First-principles data

Cr2Ti3Si2C7 (R3m, rhombohedral) by HSE06 (remark: another spin order may be lower) → magnetic moment per formula unit 4.00 μB
Ti4La2O11 (Cmmm, orthorhombic) by r2SCAN+U → magnetic moment 0.00 μB per formula unit
Th3AuAsSe (Imm2) by r2SCAN+rVV10 → net magnetic moment 0.00 μB per formula unit
stannite copper manganese tin sulfide (I-42m, tetragonal) by LDA (remark: other calculations of this phase find no net moment) → total spin moment 4.76 μB/formula unit
CoBO3 (R-3c, rhombohedral) by r2SCAN+U → total spin moment 0.00 μB/formula unit
AuNa2Sb2 (C2/m, monoclinic) by r2SCAN+rVV10 → magnetic moment per formula unit 0.00 μB
LiMo2B6 (P6/mmm) by r2SCAN → total spin moment 0.00 μB per formula unit
ScIrBa2O6 (I4/mmm, tetragonal) by TM (remark: another spin order may be lower) → magnetic moment per formula unit 2.00 μB
Cd2Cs2S3 (C2/m, monoclinic) by r2SCAN+rVV10 → net magnetic moment 0.00 μB per formula unit
CaCu5-type Cu5Y by r2SCAN+rVV10 → M_tot per f.u. 0.00 μ_B
TiLiCs2Cl6 (Immm, orthorhombic) by r2SCAN+U+rVV10 → net moment per formula unit 1.0 μB
GaAuHgTe2I2 (P21, monoclinic) by r2SCAN+rVV10 → total magnetic moment 0.00 μB per formula unit
Co2Ni3Pt3Al4 (Pm) by LDA (remark: another spin order may be lower) → M_tot 2.20 μB per formula unit
ilmenite-type potassium metaantimonate by optB86b-vdW → M_tot per f.u. 0.00 μ_B
CuTaN2 (P21/m) by PBEsol → M_tot 0.00 μB per formula unit
BaAuFeF6 (C2) by B3LYP (remark: another spin order may be lower) → M_tot per f.u. 5.00 μ_B
Tl3B2Cl9 (P-1, triclinic) by r2SCAN+rVV10 → net moment per formula unit 0.00 μB
PbMgGa2O4(OH)4 (Pm) by HSE06+D3 → magnetic moment 0.00 μB/formula unit
NiDy2KO5 (Pnma, orthorhombic) by r2SCAN (remark: 4f moments left out; the magnetic order is undecided) → net moment per formula unit 1.00 μB
europium(III) bromide (Cmcm, orthorhombic) by r2SCAN → net moment 6.02 μB/formula unit
PtCa2O4 (Cmmm, orthorhombic) by r2SCAN → total magnetic moment 0.00 μB per formula unit
GdCd4O(BO3)3 (Cm) by BEEF-vdW → net magnetic moment 7.00 μB/formula unit
AgK2As (Cmcm, orthorhombic) by HSE06 → total magnetic moment per formula unit 0.00 μB
NpTh3O8 (R-3m, rhombohedral) by r2SCAN (remark: the magnetic order is undecided) → net moment 3.0 μB/formula unit